We ran PET-MAD-S 1.6 (machine-learned potential) on the francium cesium iodide FrCs3I4 (Cmmm) and found that its unit-cell volume (16 atoms) is 968.5 Å³ and its volume per atom is 60.53 Å³. When orthorhombic Na<sub>2</sub>Se (#43) is calculated with PBEsol, the unit-cell volume (24 atoms) is 597.6 Å³. When hexagonal Mo<sub>2</sub>PtReS<sub>8</sub> (#187) is calculated with HSE06+D3(BJ), the unit-cell volume is 204.3 Å³ and the number of atoms in the cell is 12. We ran PBEsol on tetragonal In<sub>2</sub>BPSb<sub>2</sub> (#119) and found that its unit-cell volume (12 atoms) is 305.7 Å³.